Q: What does rev-vdW-DF2 give for Pt₃TeBr₄Cl₂ in No. 6?
A: The cell volume V is 277.2 Å³ and the number of formula units Z is 1.

Task: estimate the r²SCAN+rVV10 result for Rb2SrCl4 in I4/mmm.
Answer: cell volume V 402.9 Å³ and number of atoms in the cell 14

Task: estimate the SevenNet-l3i5 (machine-learned potential) result for YLuAl₂O₆ in No. 121.
Answer: cell volume V 203.0 Å³ and number of atoms in the cell 20

Q: What does optB86b-vdW give for NbMoN in No. 129?
A: The cell volume V (Z = 2) is 74.22 Å³ and the volume per atom is 12.37 Å³.

Task: estimate the r2SCAN result for LaGaSbBi in No. 20.
Answer: cell volume V (Z = 4) 465.2 Å³ and volume per atom 29.07 Å³

Task: estimate the PBEsol result for NiPd2Zn in Fm-3m.
Answer: cell volume V 209.9 Å³ and number of atoms in the cell 16

Q: What does PBEsol give for Cu2ZnZrSe4 in I-42m?
A: The cell volume V is 359.6 Å³, the number of atoms in the cell is 16 and the volume per atom is 22.48 Å³.

Q: What does rVV10 give for Zr₃SiS₈ in No. 164?
A: The cell volume V (Z = 1) is 264.3 Å³.

Q: What does r2SCAN give for La₂H₄Se in No. 166?
A: The cell volume V (hexagonal axes) is 323.8 Å³ and the number of formula units Z is 3.

Q: What does r2SCAN give for HgZnSe₂ in No. 122?
A: The cell volume V is 413.3 Å³ and the number of formula units Z is 4.

Task: estimate the r²SCAN+rVV10 result for CaBiO₂I in No. 63.
Answer: cell volume V (Z = 4) 424.0 Å³

Q: What does rigid-ion Morse (force field) give for Li₁₄Mn₂O₉ in No. 147?
A: The cell volume V is 237.2 Å³ and the number of formula units Z is 1.

Q: What does PBEsol give for Sc₄FeZn₃ in No. 123?
A: The cell volume V (Z = 1) is 136.7 Å³.

Q: What does PBE give for weissbergite (thallium antimony disulfide)?
A: The cell volume V is 472.3 Å³, the number of atoms in the cell is 16 and the volume per atom is 29.52 Å³.

Task: estimate the r2SCAN result for Ta₂RuAl in No. 71.
Answer: cell volume V (8 atoms) 127.2 Å³

Task: estimate the r2SCAN result for ScTiNbO6 in P42.
Answer: cell volume V (36 atoms) 411.5 Å³

Task: estimate the r²SCAN+rVV10 result for Ga₄SbP₃ in No. 31.
Answer: cell volume V 350.4 Å³ and number of formula units Z 2

Task: estimate the r2SCAN result for magnesium germanium nitride in No. 122.
Answer: cell volume V 187.5 Å³ and number of formula units Z 4

Q: What does PBEsol give for Ba₂ZrSnN₄ in No. 82?
A: The cell volume V is 299.3 Å³ and the number of formula units Z is 2.

Q: What does r2SCAN give for gallium orthovanadate in No. 13?
A: The cell volume V (Z = 2) is 115.4 Å³.

Q: What does PBEsol give for Mg3PAs in Cmme?
A: The cell volume V (Z = 4) is 447.3 Å³.

Q: What does r2SCAN give for MgSnI4 in P-3m1?
A: The cell volume V (Z = 1) is 237.5 Å³.

Q: What does r2SCAN give for Co2TiGa in Fm-3m?
A: The cell volume V (16 atoms) is 196.8 Å³ and the volume per atom is 12.30 Å³.

Q: What does PBE0 give for L21 Pd₂ZrSn?
A: The cell volume V is 285.0 Å³ and the number of formula units Z is 4.

Task: estimate the PET-OMat-S+D3(BJ) (machine-learned potential) result for bcc Ar in Im-3m.
Answer: cell volume V 79.83 Å³ and number of atoms in the cell 2

Task: estimate the r2SCAN result for Ba₂Pt₃CuSb₄ in No. 115.
Answer: cell volume V 242.1 Å³, number of formula units Z 1 and volume per atom 24.21 Å³

Task: estimate the MACE-MPA-0 (machine-learned potential) result for Co₂Sn₃ in No. 116.
Answer: cell volume V (20 atoms) 361.6 Å³

Q: What does PET-OMat-S (machine-learned potential) give for Sr4SeS3 in Pm-3m?
A: The cell volume V is 230.1 Å³ and the number of formula units Z is 1.

Task: estimate the r2SCAN result for La₂Sc₃Ni₅ in No. 129.
Answer: cell volume V 375.0 Å³, number of formula units Z 2 and volume per atom 18.75 Å³

Task: estimate the PBEsol result for ZrTiFe2Ir2Ga2 in P-4m2.
Answer: cell volume V (8 atoms) 110.2 Å³

Q: What does PET-OMat-S (machine-learned potential) give for caesium hexafluorohafnate in No. 164?
A: The cell volume V (Z = 1) is 187.4 Å³.

Q: What does r2SCAN give for Sc8Ni2Ru in C2/m?
A: The cell volume V is 432.3 Å³, the number of atoms in the cell is 22 and the volume per atom is 19.65 Å³.